At the r2SCAN meta-GGA level, BaCa2(CO3)2F2 in Cmcm shows a magnetic moment of 0.00 μB/atom. According to GGA-PBEsol, CoZr4N5 in I4/m (remark: not the ground state) has a magnetic moment of 0.25 μB/atom.